According to HSE06, the F_i defect in non-crystalline La2Hf2O7 (remark: this method failed its lab check; a learned potential made the glass) has a SD of the (0/-1) level above EV over sites of 0.10 eV.
According to r²SCAN+rVV10, Ba3Cu2Zn2As4 [P-3m1] (at 300 K) has a phonon thermal conductivity of 3.4 W m-1 K-1, an isotope-pure lattice thermal conductivity (LTC) of 3.4 W m-1 K-1, a lattice thermal conductivity at a crystallite size of 100 nm of 2.3 W m-1 K-1, a lattice component of thermal diffusivity of 2.1 mm²/s, a CV/V of 1.65 MJ/(m³ K) and a heat-capacity-weighted relative anharmonic linewidth (% of phonon frequency) of 2.0.
According to r²SCAN shifted to the HSE06 gap, K(HF)2(AsF6) [C2/m] has a threshold energy for direct absorption of 1 per micrometer of 8.73 eV, a calculated absorption onset relative to the band gap of 0.43 eV, a threshold energy for direct absorption of 10 per micrometer of 9.05 eV, an α_direct at λ = 589 nm of 0.00 per μm and an ideal solar cell efficiency η (thickness L = 0.5 μm, direct absorption) of 0.0 %.
At the r²SCAN+rVV10 with HSE06 band edges level, ZnSe (110) (F-43m) contacted by Mo3Si (110) (Pm-3n) (remark: this method failed a lab check: a barrier's change between two metals on one substrate) shows a Schottky barrier to the conduction band of 0.82 eV and a Schottky barrier to the valence band of 1.52 eV.
At the r2SCAN level, Pr2O2S (praseodymium oxysulfide) [P-3m1] (remark: without LO-TO splitting) shows a highest-frequency Γ mode without LO–TO splitting of 420 1/cm.
According to PBEsol, Al2GaIn7P6As4 [C2] (remark: doubtful: it relaxed to a cell whose proportions differ from the given one's by over 8%) has a direction-averaged hole mass mh (harmonic mean) of 0.127 m0 and an enthalpy of mixing ΔH_mix from the I-4m2 end members In4AlP3As2 and Ga4AlP3As2 of 4.684 meV per atom.
According to r2SCAN, La10S19 [P42/n] has a bulk modulus divided by modulus of rigidity of 1.89, a vl of 5.17 km/s, a transverse sound velocity of 2.88 km/s, a mean acoustic wave velocity of 3.20 km/s, a Debye temp. of 332 K and a minimum lattice thermal conductivity of 0.74 W m-1 K-1.
According to PBEsol+DMFT at 600 K with a fixed double counting, Ni7Mg3As4 [C2/m] has a spectral weight on magnetic ions normalised to the total at the poorer edge of the DMFT energy gap, assigned 0 if there is no gap or a broad band sets it of 0.00 %.
At the r²SCAN+rVV10 level, non-crystalline silicon zinc yttrium sodium oxide (Si0.59Zn0.23Y0.11Na0.07O1.61) (remark: a learned potential made the glass) shows a Cahill-Watson-Pohl minimum thermal conductivity at T = 300 K of 0.95 W m-1 K-1, a glass-limit thermal conductivity from Cahill's formula for T ≫ ΘD of 1.1 W m-1 K-1, a speed of sound (longitudinal) of 5.11 km/s and a transverse speed of sound of 2.93 km/s.
At the r²SCAN+D3(BJ) level, CdAs2 (cadmium diarsenide) [P41212] shows a volume of 26.9 Å³/atom.
At the LAK level, C5H13Cl3N2Zn [P21] (remark: doubtful: it includes the strain energy of another functional's geometry) shows an enthalpy of formation of -0.50 eV/atom.
According to HSE06, the Co_Si defect in non-crystalline Si4N2O5 (remark: this method failed its lab check in oxides; a learned potential made the glass; HSE06 spreads holes too much in silica; the carrier often lies away from the defect) has a SD of the (+1/0) level above EV over sites of 0.25 eV.